DFT results

ZnGa2SiP4 [I-42m], (211)-oriented surface | DFT (r2SCAN) | surface formation energy: 1.04 J m⁻²
LaP(100)/tetragonal PbTiO3(210) heterojunction | r2SCAN+rVV10 with HSE06 band edges | valence band offset Ev(LaP) − Ev(PbTiO3): 2.20 eV | conduction band offset Ec(LaP) − Ec(PbTiO3): -0.59 eV
Pu2C3-type dilanthanum tricarbide | r2SCAN, harmonic | minimum optical phonon frequency at q = 0 (r2SCAN, imaginary given as negative): -104 1/cm | maximum Γ-point phonon frequency ω_max (r²SCAN, no non-analytic term correction): 1473 1/cm | softest cell-doubling zone-boundary phonon in r2SCAN (imaginary frequencies given as negative): -121 1/cm | wavenumber of the largest imaginary mode at the r²SCAN level (written as negative, 0 if absent): -121 1/cm | max. phonon freq. (r2SCAN): 1473 1/cm
C6H3I2NSe3 [P-1], +3% [010] uniaxial strain | HSE06+D3 | calculated bandgap: 1.01 eV
Mg3Co7B2 [R-3m] | DFT (r2SCAN) | highest spin moment in any atom-centred sphere: 2.00 μ_B
ordered Hf0.75Zr0.25O2 [P2] | Miller's rule for second-harmonic generation (r2SCAN's χ⁽²⁾, scaled to HSE06's gap) | maximum phase-matched d_eff at 1064 nm: 0.43 pm/V
TlMn4O8 [C2/m] | r2SCAN+U | DOS(EF) (with SOC): 0.30 per eV per atom
CaZn3 [Pnma] | DFT (r2SCAN) | interband part of Im ε(ω) at a photon energy of 0.5 eV: 113 | interband part of Im ε(ω) at a photon energy of 0.75 eV: 65 | interband part of Im ε(ω) at a photon energy of 1 eV: 39 | interband part of Im ε(ω) at a photon energy of 1.25 eV: 24 | interband part of Im ε(ω) at a photon energy of 1.5 eV: 16 | interband part of Im ε(ω) at a photon energy of 2 eV: 17
Li2SnS3 [C2/c], (001) surface, ending in half a plane of Li over 3 S, from the bulk band edges | hybrid DFT (HSE06) | E_vac − E_CBM: 2.74 eV
C13H13N5O6 [P-1] | r2SCAN+SOC | valence-band spin splitting: 0.00 meV | linear spin-splitting coefficient for holes: 0.00 eV Å | CB spin splitting: 0.00 meV | CB spin-splitting coefficient α: 0.00 eV Å
MnFeRh4Al2 [P4/mmm] | DFT (r2SCAN) (remark: metallic, and in good metals electrons carry most of the heat) | Pugh's ductility index (B/G): 1.83 | longitudinal elastic wave velocity (vl): 6.38 km/s | transverse sound velocity: 3.59 km/s | average acoustic velocity: 3.99 km/s | characteristic Debye temperature Θ: 500 K | minimum lattice thermal conductivity: 1.3 W/m·K
Pd4InGa3 [R3] | DFT (r2SCAN) | D(EF): 0.28 per eV per atom
Ca3YZr2N6 [C2/m] | DFT (r2SCAN) | occupation n_4d per Y atom: 1.5 | yttrium 4d band centre (filled states only, Fermi level at zero): -1.77 eV | occupation n_4d per Zr atom: 2.1 | zirconium 4d band centre (filled states only, Fermi level at zero): -2.08 eV | occupation n_2p per N atom: 4.4 | nitrogen 2p band centre (filled states only, Fermi level at zero): -1.44 eV
NaTl2CrBr6 [P2_1/c] | r2SCAN+U+rVV10 | depth of the other spin channel's band edge below the valence band maximum: 0.05 eV | E_CBM(opposite spin) − E_CBM: 1.55 eV
CaZrCo4P4 [P4/mmm] | DFT (r2SCAN) | plasma frequency: 3.64 eV | Fermi velocity vF (rms): 4.71 ×10⁵ m/s | resistivity–mean free path product (ρλ): 18.4 ×10⁻¹⁶ Ω m² | lowest plasma frequency ωp: 3.45 eV | plasma frequency along the direction where it is highest: 3.73 eV | ρλ product along the best axis: 17.0 ×10⁻¹⁶ Ω m²
CaRhP [I4_1md] | DFT (r2SCAN) | lightness (L*): 77 | CIELAB a*: -2 | CIE b*: 2 | CIELAB chroma C*: 3
CdMnCl6 [R-3m] | r2SCAN+U+rVV10 | cadmium electric field gradient (Vzz): -5.34 ×10²¹ V/m² | EFG asymmetry parameter η at the Cd site: 0.00 | manganese electric field gradient (Vzz): 0.50 ×10²¹ V/m² | EFG asymmetry parameter η at the Mn site: 0.00 | size of the Mn NMR quadrupolar coupling CQ: 4.01 MHz | highest ν_NQR(Mn): 1.20 MHz
LaIr4Zn [P-6m2] | DFT (r2SCAN) (remark: metallic, and in good metals electrons carry most of the heat) | Pugh's ductility index (B/G): 2.43 | longitudinal elastic wave velocity (vl): 4.63 km/s | transverse sound velocity: 2.38 km/s | average acoustic velocity: 2.67 km/s | characteristic Debye temperature Θ: 306 K | minimum lattice thermal conductivity: 0.77 W/m·K
Zn2Sn2As3P [C2] | r2SCAN+rVV10 | isochoric specific heat capacity (298 K): 0.298 kJ/(kg K)
MgZrCo [Cmcm], neutral Mg_{Co} center, 36 atoms/cell | DFT (r2SCAN) | DOS within ~0.4 eV of EF: 0.672 states/eV per atom
WS2 [P-6m2] | r2SCAN+rVV10 | E above hull: 8 meV atom⁻¹ | atomization energy per atom: 5.76 eV/atom | D_calc: 7.35 g/cm3 | formation energy per atom including spin-orbit coupling: -0.884 eV/atom; vs expt.: WS2 (P63/mmc): cohesive energy = 5.78 eV per atom; WS2 (hexagonal, P63/mmc): formation enthalpy = -259.4 kJ/mol (298 K); WS2 (tungstenite, hexagonal, P63/mmc): density = 7.5 g/cm³ (283 K)
AgTi2As3 [P-4m2] | DFT-PBEsol (remark: without LO-TO splitting) | highest-frequency Γ mode without LO–TO splitting: 270 1/cm
Pb8Fe3F24 [P-1] | r2SCAN+U | Pugh's ductility index (B/G): 2.05 | longitudinal elastic wave velocity (vl): 3.36 km/s | transverse sound velocity: 1.83 km/s | average acoustic velocity: 2.04 km/s | characteristic Debye temperature Θ: 248 K | minimum lattice thermal conductivity: 0.65 W/m·K
LaMoO4 [P2_1/c] | DFT (r2SCAN) | D_calc: 4.59 g/cm3 | energy above the lowest-energy combination of other phases: 102 meV atom⁻¹ | atomization energy per atom: 6.30 eV/atom